Computed values

CuMgMn4Ge2O12 in P1 / r2SCAN / density: 5.41 g/cc / energy relative to competing phases: 49 meV/atom / DOS at E_F: 0.28 per eV per atom
PRuTh in I4_1md / r2SCAN / magnetization M: 0.00 μ_B/atom